DFT results

Compound; Space group; Theory; Density ρ [g cm⁻³]; E_hull (compound itself excluded from the hull) [meV per atom]; Atomisation energy per atom [eV per atom]; Density of states at the Fermi energy [per eV per atom]
ordered Sr0.5Ca0.5Al; Amm2; r²SCAN; 2.40; 52; 2.99; 0.64